First-principles data

DFT-PBEsol run on In2GaAl2Sb5 (R3m), at 2 GPa finished: computed band gap Eg = 0.00 eV
DFT-HSE06 run on Na3PmEr2S6 (C2/m, #12) (remark: 4f levels left out) finished: computed band gap Eg = 3.19 eV
DFT-HSE06 run on C16H20FeLiN (P-1) finished: computed band gap Eg = 4.72 eV
r2SCAN+SOC run on Sc2HfCu (P4/mmm, #123) finished: computed band gap Eg = 0.00 eV